Calculated properties

Y3NiAl2Si3 [Amm2] | DFT-r2SCAN | density 4.53 g/cc | energy above the convex hull of competing phases 82 meV per atom | cohesive energy E_c 4.96 eV/atom | D(E_F) 0.40 per eV per atom
PuScNi3Ga [P-3m1] | DFT-PBE | density 9.72 g/cc | energy above the convex hull of competing phases -4 meV per atom | cohesive energy E_c 4.54 eV/atom | D(E_F) 1.39 per eV per atom